First-principles data

Q: What does r2SCAN+U give for the (21̄1̄12) SrMn(SeO₄)₂ surface (space group R3̄, No. 148) (terminated by 2 O (out of SrMn(SeO4)2), with SrMnSe2O6 (out of SrMn(SeO4)2) and SrMn(SeO4)2 beneath, from the bulk band edges)?
A: The surface ionization energy is 7.1 eV.

Task: estimate the r2SCAN meta-GGA result for a (100)-oriented surface of thorium(IV) silicate (ThSiO₄) (space group I4₁/amd, No. 141).
Answer: surface ionization energy 7.1 eV

Task: estimate the r2SCAN+U result for the (010) Ca₂Fe₃O₈ surface (space group P1̄, No. 2) (O-terminated, with O and Fe beneath, from the bulk band edges).
Answer: surface ionization energy 5.8 eV

Q: What does HSE06 hybrid DFT give for the (111) surface of monoclinic BaBiO3 (space group C2/m) (ending in O over O and O, from the bulk band edges)?
A: The surface ionization energy is 5.0 eV.

Task: estimate the TASK result for the (100) surface of Cs2AuH5 (space group I4mm) (12.4 Å film).
Answer: surface ionization energy 3.0 eV

Task: estimate the r2SCAN+rVV10 result for the (001) orthorhombic potassium cyanide surface (space group Pmmn, No. 59) (10.5 Å film).
Answer: surface ionization energy 6.7 eV

Q: What does r2SCAN meta-GGA give for the (101̄4) Sc₂CSe surface (space group R3̄m, No. 166)?
A: The surface ionization energy is 4.1 eV.

Q: What does r2SCAN+rVV10 give for the (110) defect chalcopyrite cadmium gallium telluride surface (terminated by a half-occupied layer of CdGa, with Te beneath, from the bulk band edges)?
A: The surface ionization energy is 5.5 eV.

Q: What does GGA-PBEsol give for the (010) BaAgSbSe₃ surface (space group P2₁/m, No. 11) (10.6 Å film)?
A: The surface ionization energy is 4.4 eV.

Task: estimate the HSE06 hybrid DFT result for the (110) Ag₃FeF₈ surface (space group P1, No. 1) (Ag-terminated, with F beneath, from the bulk band edges).
Answer: surface ionization energy 7.8 eV

Task: estimate the r2SCAN+rVV10 result for the (110) MnSn₄Te₅ surface (space group I4, No. 79) (Sn-terminated, with Te beneath, from the bulk band edges).
Answer: surface ionization energy 4.2 eV

Q: What does r2SCAN+rVV10 give for the (110) Ag₂MgGeTe₄ surface (space group I4̄2m, No. 121) (Te-terminated, with 2 Ag beneath, from the bulk band edges)?
A: The surface ionization energy is 5.6 eV.

Q: What does r2SCAN meta-GGA give for the (010) Mg₃CdO₄ surface (space group Pmn2₁, No. 31) (MgCdO-terminated, with O beneath, from the bulk band edges)?
A: The surface ionization energy is 6.1 eV.

Q: What does HSE06 hybrid DFT give for the (110) surface of CaMg2F6 (space group C2/m) (ending in F over F and Mg, from the bulk band edges)?
A: The surface ionization energy is 10.3 eV.

Task: estimate the HSE06 hybrid DFT result for the (010) GeAs₂O₇ surface (space group P1̄, No. 2) (terminated by a half-occupied layer of Ge, with O beneath, from the bulk band edges).
Answer: surface ionization energy 10.0 eV

Q: What does HSE06 hybrid DFT give for the (011) BaYCuTe₃ surface (space group Cmcm, No. 63) (Cu-terminated, with Te beneath, from the bulk band edges)?
A: The surface ionization energy is 5.3 eV.

Task: estimate the r2SCAN+rVV10 result for the (010) Ag₃TaSe₂S₂ surface (space group Pmn2₁, No. 31).
Answer: surface ionization energy 6.1 eV

Q: What does GGA-PBEsol give for the (010) In₃Al₂N₂P₃ surface (space group Imm2, No. 44) (3.8 Å film)?
A: The surface ionization energy is 4.7 eV.

Task: estimate the r2SCAN meta-GGA result for the (10-1) surface of Ba2CaUO6 (space group P21/c) (ending in O over O, from the bulk band edges).
Answer: surface ionization energy 5.8 eV

Task: estimate the HSE06 hybrid DFT result for the (100) C₁₂H₁₀Dy₂O₁₆ surface (space group P1̄, No. 2) (H-terminated, with H, HO (out of DyCHO₃), O (out of HO), H (out of HO), O, DyCO₂ (out of DyCHO₃), H and 2 C beneath, from the bulk band edges) (remark: 4f levels left out).
Answer: surface ionization energy 6.5 eV

Task: estimate the r2SCAN+rVV10 result for the (111̄) Mg₂Sn₂AsP₃ surface (space group C2, No. 5) (MgSnAsP-terminated, with MgSnP₂ beneath, from the bulk band edges).
Answer: surface ionization energy 5.5 eV

Task: estimate the r2SCAN meta-GGA result for the (112̄0) La₂MgGeO₆ surface (space group R3̄, No. 148) (O-terminated, with O and O beneath, from the bulk band edges).
Answer: surface ionization energy 6.7 eV

Task: estimate the r2SCAN+rVV10 result for the (100) surface of Sr3ScSb3 (space group P21/c) (ending in SrSb over Sr, from the bulk band edges).
Answer: surface ionization energy 4.3 eV

Task: estimate the HSE06 hybrid DFT result for the (111̄) Ge₅Te₄Se surface (space group C2/m, No. 12) (terminated by a half-occupied layer of Se, with Ge beneath, from the bulk band edges).
Answer: surface ionization energy 4.4 eV